Computed values

Formula & Space group & Functional & Cell volume V [Å³] & Number of formula units Z \\
\hline
LaZnSbO & P4/nmm & HSE06 & 171.9 & 2 \\